| Compound | Symmetry | Case | Theory | Remark | Result |
|---|---|---|---|---|---|
| rhombohedral Cu3Pd12SnS7 | R3m, no. 160 | - | r2SCANh | - | V/N 16 Å³ per atom |
| Ag4Au4In3 | Immm | - | r²SCAN | - | n(In 5p) per atom summed over filled states 2.3; centroid of the occupied In 5p PDOS (EF = 0) -3.95 eV |
| YW7S16 | R3m | - | HSE06+D3 | the magnetic order is undecided | highest magnetic moment on any atom 0.38 μ_B; volume magnetization μ0M 0.00 T; energy advantage of parallel spin alignment over the best alternative arrangement -5 meV per magnetic atom |
| La3Zn2Ge2 | Immm | no spin | r²SCAN | - | compression modulus 62 GPa |
| orthorhombic YLu3Zr2P6 | Amm2, no. 38 | (010) in-plane biaxial strain of -1.5% | r2SCAN+SOC | - | density of states within about 0.4 eV of the Fermi energy 0.248 states/eV per atom |
| Mg2SnSiN4 | I-42m | - | r²SCAN | - | crystallographic density Dx 4.33 g/cm³; energy relative to competing phases 74 meV/atom; crystal binding energy relative to isolated atoms 4.67 eV atom⁻¹ |
| rhombohedral Al3O3(PO4) | R3m, no. 160 | p-type conduction | r2SCAN + SOC | - | largest ratio of power factor to scattering time at 300 K 21 ×10¹⁰ W/(m K² s); largest ratio of power factor to scattering time at 600 K 37 ×10¹⁰ W/(m K² s); largest ratio of power factor to scattering time at 900 K 41 ×10¹⁰ W/(m K² s) |
| Cs3Ag2ScF9 | P-3m1 | - | r²SCAN | - | site-resolved magnetic moment (Ag) 0.30 μ_B |